First-principles data

Q: What does Meep, on r2SCAN give for LaRu₂IrB₂ (#65)?
A: The wire-grid PER at 365 nm is 39.4 dB and the wire-grid transmission for the passed polarisation at 365 nm is 63 %.